crystal, symmetry, system, functional, formation energy [eV/atom]
Ni0.5Mg0.5TiO3, R-3, random alloy, r2SCAN+U, -2.87